{"formula": "Sc4Sb3", "sg": "I-43d", "xc": "r2SCAN meta-GGA", "mean field temperature [K]": 739, "Curie Weiss temperature [K]": 739, "magnon bandwidth [meV]": 848}
{"formula": "RbSr2CoO4", "sg": "Cmcm", "xc": "r²SCAN+U", "mean field temperature [K]": 81, "Curie Weiss temperature [K]": -90}